Calculated properties

Task: estimate the r2SCAN+U shifted to the HSE06 gap result for monoclinic O₇P₂V₂ in C2/m.
Answer: threshold energy for direct absorption of 1 per micrometer 4.60 eV, calculated onset energy in excess of the band gap E_g 0.32 eV, threshold energy for direct absorption of 10 per micrometer 5.79 eV, absorption coefficient at 589 nm from direct transitions 0.00 per μm and ideal solar cell efficiency for a 0.5 μm thick absorber with direct absorption only 0.0 %

Q: What does r2SCAN shifted to the HSE06 gap give for Cs3NaHg2H8 in P-3m1?
A: The threshold energy for direct absorption of 1 per micrometer is 4.19 eV, the calculated onset energy in excess of the band gap E_g is 0.23 eV, the threshold energy for direct absorption of 10 per micrometer is 4.60 eV, the absorption coefficient at 589 nm from direct transitions is 0.00 per μm and the ideal solar cell efficiency for a 0.5 μm thick absorber with direct absorption only is 0.0 %.

Q: What does r2SCAN+rVV10 shifted to the HSE06 gap give for monoclinic C₁₅H₈F₅NO₃ in P2₁?
A: The threshold energy for direct absorption of 1 per micrometer is 4.46 eV, the calculated onset energy in excess of the band gap E_g is 0.04 eV, the threshold energy for direct absorption of 10 per micrometer is 4.46 eV, the absorption coefficient at 589 nm from direct transitions is 0.00 per μm and the ideal solar cell efficiency for a 0.5 μm thick absorber with direct absorption only is 0.0 %.

Task: estimate the r2SCAN shifted to the HSE06 gap result for NaTlSiO4 in Pnma.
Answer: threshold energy for direct absorption of 1 per micrometer 3.45 eV, calculated onset energy in excess of the band gap E_g 0.55 eV, threshold energy for direct absorption of 10 per micrometer 4.31 eV, absorption coefficient at 589 nm from direct transitions 0.00 per μm and ideal solar cell efficiency for a 0.5 μm thick absorber with direct absorption only 1.3 %